Computed values

When In [Im-3m] is calculated with MACE-MPA-0 (machine-learned potential), the volume of the unit cell is 55.00 Å³ and the number of atoms in the cell is 2.